Crystal & Space group & Functional & Spectral width of the hyperbolic regime [eV] & Interband ε$_{2}$ averaged over 800–2500 nm \\
\hline
Ir3PdSn4 & P2/m & r²SCAN & 0.00 & 21 \\
Hf$_{2}$ZnC & R$\bar{3}$m, No. 166 & r²SCAN & 0.00 & 24 \\
Sr$_{2}$Pd$_{2}$ZnAl & Ibam, No. 72 & r²SCAN & 0.00 & 32 \\
LaAuZn & Pnma, No. 62 & r²SCAN & 0.00 & 53 \\
Y$_{5}$Pd$_{4}$Cu & P4/mmm, No. 123 & r²SCAN & 0.00 & 13 \\
La$_{3}$RhAl & C2/m, No. 12 & r²SCAN & 0.00 & 41 \\
CaPd$_{6}$Bi & P4/mmm, No. 123 & r²SCAN & 0.00 & 33 \\
Sc2VFe3 & P63/mmc & r²SCAN & 0.00 & 39 \\
YRhSi$_{3}$ & I4mm, No. 107 & r²SCAN & 0.00 & 32 \\
Mg$_{4}$Au$_{3}$Ge & P4/mmm, No. 123 & r²SCAN & 0.00 & 43 \\
Pd$_{8}$SiTe$_{2}$ & C2/m, No. 12 & r²SCAN & 0.00 & 36 \\
In$_{4}$Ga$_{4}$Sn & I4/mmm, No. 139 & r²SCAN & 0.00 & 53 \\
In$_{2}$Ga$_{3}$Sn & C2/c, No. 15 & r²SCAN & 0.00 & 82 \\
Au$_{6}$Sn$_{2}$Ge & C2/m, No. 12 & r²SCAN & 0.00 & 61 \\
MnNi$_{4}$ & I4/m, No. 87 & r²SCAN & 0.00 & 40 \\
YNi$_{3}$Al$_{2}$ & P6/mmm, No. 191 & r²SCAN & 0.00 & 31 \\